When GaCl (Cmcm) (+1.6% uniaxial strain along [001], other dimensions held) is calculated with optB88-vdW, the lowest optical phonon at the zone centre (negative if imaginary) is 56.76 cm⁻¹.
We ran HSE06+D3(BJ) on Ca3Sb2S4Te2 (R-3m) and found that its formation energy is -1.47 eV per atom.
When Y4Se3SCl4 (Fmm2) (+1.5% shear strain between [100] and [001]) is calculated with r2SCAN+D3(BJ), the mean distance to the nearest neighbour is 2.704 Å, the shortest distance from Y to its first shell of neighbours is 2.653 Å and the longest distance from Y to its first shell of neighbours is 2.867 Å.
When Ag2FeCuP2O8 (P-4) (on the lattice of Ag2FeCuAs2O8) is calculated with OFR2, the computed band gap is 0.00 eV.
We ran r2SCAN meta-GGA on MgZn5 (Cmmm) and found that its computed band gap is 0.00 eV. Experimentally, MgZn5 (phase not stated) has a band gap of 0 eV (metallic, no gap).
When PbMg4S3Se2 (C2/m) is calculated with r2SCAN meta-GGA, the volume is 20.7 Å³ per atom.
We ran r2SCAN meta-GGA on CuAl3Se5 (P1) (at 600 K) and found that its lattice thermal conductivity is 2.6 W/(m K), its isotopically pure lattice thermal conductivity is 2.6 W/(m K), its lattice thermal conductivity in 100 nm grains is 1.5 W/(m K), its lattice thermal diffusivity is 1.5 mm²/s, its isochoric heat capacity is 1.72 MJ/(m³ K) and its heat capacity weighted anharmonic linewidth percent of frequency is 3.9.
We ran r2SCAN meta-GGA on Mg2ZrRh (P4mm) and found that its plasma frequency is 3.61 eV, its rms Fermi velocity is 4.00 ×10⁵ m/s, its resistivity times mean free path is 16.0 ×10⁻¹⁶ Ω m², its lowest plasma frequency is 3.06 eV, its highest plasma frequency is 3.86 eV and its resistivity times mean free path along best axis is 13.7 ×10⁻¹⁶ Ω m².